First-principles data

SnIr2O6 (C2/m) by r2SCAN+D3(BJ) -> unit cell volume (Z = 2) 219.7 Å³
SrTi3O6 (P4/mmm, #123) by MACE-MPA-0 (machine-learned potential) -> unit cell volume 119.2 Å³, number of atoms in the cell 10
MgMn6Ge6 (Cmmm, #65) by r2SCAN -> unit cell volume 392.1 Å³, number of formula units Z 2
UNi2Si2 (P4/nmm, #129) by PBEsol (remark: not the ground state) -> unit cell volume 142.9 Å³, number of atoms in the cell 10
face-centered cubic Hf by PBEsol -> unit cell volume 85.93 Å³, number of atoms in the cell 4
HfZrC2 (P-6m2) by optB88-vdW -> unit cell volume (4 atoms) 60.83 Å³
Y5Pu3Se8 (R-3m, #166) by r2SCAN -> unit cell volume (hexagonal axes, 48 atoms) 1181 Å³
delafossite CuGaO2 (R-3m) by PET-MAD-S 1.6 (machine-learned potential) -> unit cell volume (hexagonal axes) 130.9 Å³, number of formula units Z 3